Computed values

crystal & space group & functional & result \\
\hline
Mo2SSe3 & Pmm2, no. 25 & HSE06+D3 & unit cell volume 234.0 Å³; number of formula units Z 2 \\
FeSbO4 & Cmmm & r²SCAN+U & unit cell volume 133.4 Å³; number of atoms in the cell 12; volume per atom 11.12 Å³ \\